First-principles data

Formula  Symmetry  Functional  Result
orthorhombic ScRh4Ge2  Pnma  r2SCAN meta-GGA  hull distance 0.0 meV per atom; cohesive energy per atom 5.58 eV atom⁻¹; Fermi-level density of states 0.40 per eV per atom; bare linear specific-heat coefficient γb 6.65 mJ/(mol K²); volumetric mass density 9.63 g/cc
Ni6Ga5  C2/m  r2SCAN meta-GGA  hull distance 6 meV per atom; cohesive energy per atom 4.21 eV atom⁻¹; Fermi-level density of states 0.45 per eV per atom; bare linear specific-heat coefficient γb 11.7 mJ/(mol K²); volumetric mass density 8.65 g/cc
triclinic SrAuF6  P-1  r2SCAN meta-GGA  isochoric heat capacity CV at T = 50 K 44.0 J/(mol K); isochoric heat capacity CV at T = 100 K 95.2 J/(mol K); isochoric heat capacity CV at T = 200 K 148.8 J/(mol K); isochoric heat capacity CV at T = 298 K 171.2 J/(mol K); isochoric heat capacity CV at T = 600 K 191.2 J/(mol K); isochoric heat capacity CV at T = 1000 K 196.8 J/(mol K)
tetragonal RuPt  P4/mmm  r2SCAN meta-GGA  average linear CTE at 300 K 8.286 ppm/K; heat-capacity-weighted average of the mode Grüneisen parameters at 300 K 2.673; molar heat capacity at constant pressure and 300 K 50.54 J/(mol K); entropy at 298.15 K 71.04 J/(mol K)
tetragonal ZrTiCoSi2  I-4m2  PBEsol+DMFT  electronic specific-heat coefficient γ 25.210 mJ/(mol K²)
rhombohedral BaMg2AgAu4  R-3m  r2SCAN meta-GGA  hull distance 105 meV per atom; cohesive energy per atom 3.26 eV atom⁻¹; Fermi-level density of states 0.31 per eV per atom; bare linear specific-heat coefficient γb 5.84 mJ/(mol K²); volumetric mass density 9.99 g/cc; formation enthalpy with spin-orbit coupling -0.504 eV atom⁻¹
TiVN  P4/nmm  r2SCAN, harmonic, at constant volume  harmonic heat capacity CV at 298 K (r2SCAN) 57.6 J/(mol K)
monoclinic ZnInGaSe2S2  C2  r2SCAN meta-GGA  isochoric heat capacity CV at T = 50 K 53.9 J/(mol K); isochoric heat capacity CV at T = 100 K 104.3 J/(mol K); isochoric heat capacity CV at T = 200 K 148.4 J/(mol K); isochoric heat capacity CV at T = 298 K 161.7 J/(mol K); isochoric heat capacity CV at T = 600 K 171.5 J/(mol K); isochoric heat capacity CV at T = 1000 K 173.6 J/(mol K)